Calculated properties

[rSCAN] TiAlGe in No. 189: E_f = -0.4 eV/atom
[r²SCAN+rVV10] CsTbCdTe3 in No. 63: first-neighbor distance r(Cd–Te) = 2.79 Å, first-neighbor distance r(Tb–Te) = 3.12 Å, first-neighbor distance r(Cs–Te) = 3.81 Å